1. monoclinic HfO2, N on the O site neighboring Y on the Hf site: HSE (remark: the host may rearrange around N_O–Y_Hf(+2)) total magnetic moment in charge state +2 0 Bohr magnetons
2. Cu2MnSiSe4 (space group I-42m), on the lattice of Cu2CdSiSe4: PBEsol+DMFT largest lasting magnetic moment of any d shell in the paramagnetic regime 4.836 Bohr magnetons, instantaneous d-shell moment (maximum over sites) 4.853 Bohr magnetons
3. CuRbS (space group #63): r²SCAN V/N 34 Å³/atom
4. AlFeCo2 (space group #123), (1 1 0) facet, terminated by AlFeCo2 over AlFeCo2: r²SCAN site-projected magnetic moment of the outermost Co atoms 1.56 Bohr magnetons, site-projected magnetic moment of the outermost Fe atoms 3.06 Bohr magnetons
5. MnSb2O6 (space group P-31m), at 300 K: r2SCAN+U cubic anharmonic force as a percentage of the harmonic force at classical thermal displacements 13, four-phonon percentage of the total scattering rate of heat-carrying phonons 5, wave-like tunneling share of κ_L in percent 2
6. wadeite-type TiK2Si3O9: r²SCAN valence-band Fröhlich constant 8.01, average LO phonon energy 68 meV
7. Mn2CoGaC (space group P4/mmm): r²SCAN main component V_zz of the EFG tensor at Mn -9.71 ×10²¹ V/m², quadrupole asymmetry parameter for manganese 0.22, modulus of the manganese nuclear quadrupole coupling e²Qq/h 77.5 MHz, position of the highest-frequency peak in the manganese NQR spectrum 23.0 MHz, main component V_zz of the EFG tensor at Co -9.40 ×10²¹ V/m², quadrupole asymmetry parameter for cobalt 0.00
8. In3Cu2 (space group #164): LDA minimum optical phonon frequency ω_min at the Γ point (imaginary modes negative) 78.62 cm-1
9. Ga2ZnPo4 (space group #111): r2SCAN+rVV10 E above hull 7 meV per atom, atomization energy per atom 2.74 eV per atom, crystal density 7.54 g/cm³, energy of formation including the spin-orbit interaction -0.143 eV per atom
10. C14H10O4N2 (space group #2): r2SCAN+rVV10 E_f -0.2 eV per atom
11. molybdenum mononitride (10-10) grown on BST50(110) [perovskite (100)]: r2SCAN+rVV10 minimum interfacial distance 1.94 Å, interface dipole potential step ΔV 0.259 eV
12. CdO (space group #156): r2SCAN+SOC (remark: The undoped crystal's own electrons and holes change the coefficient by 10 μV/K or more up to 10¹⁹ per cm³ at 300 K, up to 10²⁰ at 600 K and up to 10²⁰ at 900 K, and the second set's often at heavier doping and lower temperature too. Those values, of which some even have their sign reversed, hang on the gap, and on giving electrons and holes the same relaxation time. r2SCAN usually makes a gap too narrow) intrinsic σ/τ at room temperature 0.21 ×10¹⁸ per Ω m s, intrinsic σ/τ at 600 K 1.2 ×10¹⁸ per Ω m s, intrinsic σ/τ at 900 K 2.6 ×10¹⁸ per Ω m s